We ran r2SCAN meta-GGA on tetragonal PrGdCu2O2S2 (P4mm, No. 99) and found that its net magnetic moment excluding Pr 4f moments is 0.00 μB per formula unit.